{"compound": "TlCoUSe3", "space_group": "Cmcm", "method": "r2SCAN+rVV10", "volume of the unit cell [Å³]": 619.7, "number of formula units Z": 4}
{"compound": "Ba2CaPt4Sn3", "space_group": "P-4m2", "method": "r2SCAN", "volume of the unit cell [Å³]": 249.6, "number of formula units Z": 1, "volume per atom [Å³]": 24.96}
{"compound": "Mg4LaCd", "space_group": "P4/mmm", "method": "r2SCAN", "unit cell volume (Z = 1) [Å³]": 147.9, "volume per atom [Å³]": 24.65}
{"compound": "Sb2CoAlO6", "space_group": "Pmm2", "method": "rev-vdW-DF2", "volume of the conventional unit cell (10 atoms) [Å³]": 122.8}
{"compound": "BePdF6", "space_group": "P-1", "method": "r2SCAN+rVV10", "unit cell volume [Å³]": 199.7, "number of formula units Z": 2, "volume per atom [Å³]": 12.48}
{"compound": "V4C3", "space_group": "R-3m", "method": "SevenNet-0 (machine-learned potential)", "unit cell volume (hexagonal axes) [Å³]": 208.9, "number of formula units Z": 3}
{"compound": "TaNbO5", "space_group": "Pm", "method": "SevenNet-l3i5 (machine-learned potential)", "unit cell volume [Å³]": 100.1, "number of formula units Z": 1}
{"compound": "CaMn4Si2", "space_group": "P42/mnm", "method": "r2SCAN", "cell volume (Z = 2) [Å³]": 234.4}
{"compound": "Bi", "space_group": "P6/mmm", "method": "r2SCAN+rVV10", "unit-cell volume [Å³]": 32.63, "number of atoms in the cell": 1}
{"compound": "Mn3Pt3SbP2", "space_group": "P-6", "method": "MACE-MPA-0 (machine-learned potential)", "volume of the conventional unit cell [Å³]": 143.6, "number of formula units Z": 1}
{"compound": "ZrTiZn2", "space_group": "Fm-3m", "method": "r2SCAN", "cell volume [Å³]": 269.1, "number of formula units Z": 4, "volume per atom [Å³]": 16.82}
{"compound": "Hg2Ta2O7", "space_group": "Imma", "method": "HSE06", "volume of the conventional unit cell [Å³]": 574.6, "number of atoms in the cell": 44}
{"compound": "α-PbO", "method": "optB88-vdW", "cell volume V (4 atoms) [Å³]": 82.61, "volume per atom [Å³]": 20.65}
{"compound": "ScNi2B2C", "space_group": "I4/mmm", "method": "r2SCAN", "conventional cell volume (12 atoms) [Å³]": 120.0}
{"compound": "ordered CoTe0.75Se0.25", "space_group": "Pmm2", "method": "r2SCAN+rVV10", "unit cell volume [Å³]": 140.7, "number of atoms in the cell": 8}
{"compound": "IrRhAl2", "space_group": "Fm-3m", "method": "HISS", "unit cell volume (16 atoms) [Å³]": 208.8}
{"compound": "BaVWO6", "space_group": "C2/c", "method": "r2SCAN+U", "cell volume V [Å³]": 529.9, "number of atoms in the cell": 36}
{"compound": "BiMnSbO6", "space_group": "P42nm", "method": "r2SCAN+U", "unit cell volume [Å³]": 223.0, "number of formula units Z": 2}
{"compound": "MoS2", "space_group": "P21/m", "method": "r2SCAN+D3(BJ)", "unit cell volume (12 atoms) [Å³]": 217.6}
{"compound": "Cs2MgCdP2", "space_group": "P-4m2", "method": "r2SCAN", "volume of the conventional unit cell [Å³]": 177.5, "number of formula units Z": 1}
{"compound": "YLuNi2Sb2", "space_group": "P-4m2", "method": "PET-OMat-S (machine-learned potential)", "volume of the conventional unit cell (Z = 1) [Å³]": 125.4, "volume per atom [Å³]": 20.90}
{"compound": "SnSi7C8", "space_group": "P3m1", "method": "GFN1-xTB (tight binding)", "cell volume V [Å³]": 184.4, "number of formula units Z": 1}
{"compound": "SiGe5N8", "space_group": "I-4", "method": "PBEsol", "unit cell volume [Å³]": 307.6, "number of formula units Z": 2, "volume per atom [Å³]": 10.99}
{"compound": "Ba2US6", "space_group": "P42/nmc", "method": "PBE", "cell volume [Å³]": 472.3, "number of formula units Z": 2}